G0W0 from r2SCAN run on AgNbMoO6 (silver niobium molybdenum oxide) in P21, No. 4, gap: G0W0, wavelength: 589, thickness: 500 finished: calculated G0W0 band gap to which the spectrum is shifted = 3.55 eV
G0W0 from r2SCAN run on MgInCl3 (magnesium indium chloride) in Pm-3m, No. 221 finished: calculated G0W0 band gap to which the spectrum is shifted = 5.65 eV, calculated Eg^G₀W₀ = 5.65 eV
G0W0 from r2SCAN run on LiAlTiO4 (lithium aluminum titanium oxide) in P4122, No. 91 finished: calculated G0W0 band gap to which the spectrum is shifted = 5.54 eV, calculated Eg^G₀W₀ = 5.54 eV
G0W0 from r2SCAN run on PtSc6Cl10 (platinum scandium chloride) in P-1, No. 2, gap: G0W0, wavelength: 589, thickness: 30 finished: calculated G0W0 band gap to which the spectrum is shifted = 1.43 eV